Computed values

With r²SCAN+rVV10, we obtain for Co13Pt3 in P-6m2 a total spin moment of 25.57 μB/formula unit.
With r2SCAN meta-GGA, we obtain for Rb2HgSe2O6 in R-3m a total spin moment of 0.00 μB/formula unit.
Calculations on scheelite-type MoBaO4 in I4_1/a with r2SCAN meta-GGA yield a total spin moment of 0.00 μB/formula unit.
With r²SCAN+U, we obtain for FeBiO3 in Ima2 a total spin moment of 0.00 μB/formula unit.
Calculations on CuNi2Ru in R3m with PBE+D2 (remark: another spin order may be lower) yield a total spin moment of 0.64 μB/formula unit.
Calculations on Mn2SrBa2O6 in I4/mmm with PBE+U (remark: another spin order may be lower) yield a total spin moment of 8.00 μB/formula unit.
Calculations on MgLiBO3 in Cm with r2SCAN meta-GGA yield a total spin moment of 0.00 μB/formula unit.
With r²SCAN+rVV10, we obtain for Al2Co2S5 in I-4m2 a total spin moment of 0.00 μB/formula unit.
Calculations on Ir2EuP2 in P4/nmm with r2SCAN meta-GGA yield a total spin moment of 0.00 μB/formula unit.
With r2SCAN meta-GGA, we obtain for Cu3PdO4 in C2/c a total spin moment of 1.00 μB/formula unit.
With rVV10, we obtain for CsCl-type LuPd in Pm-3m a total spin moment of 0.00 μB/formula unit.
Calculations on CdCl2-type NiI2 with DFT-LDA (remark: not the ground state) yield a total spin moment of 1.98 μB/formula unit.
Calculations on Y16BiHf15O56 in R-3m with r2SCAN meta-GGA (remark: the magnetic order is undecided) yield a total spin moment of 1.00 μB/formula unit.
Calculations on CuGeO2 in Cm with rev-vdW-DF2 yield a total spin moment of 0.41 μB/formula unit.
Calculations on Pt4Ba2Si in R3m with r2SCAN meta-GGA yield a total spin moment of 0.00 μB/formula unit.
With r2SCAN meta-GGA, we obtain for Mo2WB2 in P4/mbm a total spin moment of 0.00 μB/formula unit.
With GGA-PBEsol, we obtain for CrZr5 in Cmmm (remark: doubtful: it relaxed to a cell whose proportions differ from the given one's by over 8%) a total spin moment of 0.35 μB/formula unit.
With AM05, we obtain for Mn2SrAs2 in P-3m1 (remark: in its own antiferromagnetic order) a total spin moment of 0.00 μB/formula unit.
Calculations on NaHoO2 in R-3m with GGA-PBEsol (remark: other calculations of this phase find no net moment) yield a total spin moment of 4.0 μB/formula unit.
Calculations on Mo3HfS5Te3 in P3m1 with rMGGAC (remark: another spin order may be lower) yield a total spin moment of 0.63 μB/formula unit.
Calculations on Zn3Sn2P4Te in I-4m2 with r²SCAN+rVV10 yield a total spin moment of 0.00 μB/formula unit.
With r2SCAN meta-GGA, we obtain for Cu7S4 in Pnma a total spin moment of 0.00 μB/formula unit.
Calculations on AuCs4SbCl10 in I4/mmm with r²SCAN+rVV10 yield a total spin moment of 0.00 μB/formula unit.
Calculations on Zr2V2Ru in I4/mmm with r2SCAN meta-GGA yield a total spin moment of 0.00 μB/formula unit.